DFT results

Within r2SCAN, As2 Cu1 O7 Sr1 (P2_1/c) is found to have a conduction-band effective mass at 11° from the c axis of 16 m_e.
B1 Ba1 S3 (P1) was studied in r2SCAN+rVV10, where its electron effective mass along an axis tilted 20 degrees from [1−1−1] equals 0.92 m_e, its electron effective mass along an axis tilted 12 degrees from [11−1] equals 1.4 m_e and its electron effective mass at 27° from the a axis equals 1.9 m_e.
Within r2SCAN, Ba1 F6 Y1 (P-1) is found to have an electron mass parallel to the b-axis of 29 m_e.
Within r2SCAN+rVV10, C10H20Cl2N2O2Si2 (P21/c) is found to have an electron mass parallel to the b-axis of 5.6 m_e and an electron effective mass at 11° from the normal to the bc plane of 47 m_e.
C17H15NO2S (P-1) was studied in r2SCAN+rVV10, where its electron effective mass at 8° from the a axis equals 2.5 m_e and its conduction-band effective mass at 10° from the c axis equals 4.4 m_e.
Within r2SCAN, In6Sn8S19 (P1) is found to have an effective mass of electrons along the crystallographic a axis of 0.37 m_e, a conduction-band effective mass at 12° from the c axis of 1.3 m_e and an electron effective mass at 10° from the normal to the ac plane of 3.1 m_e.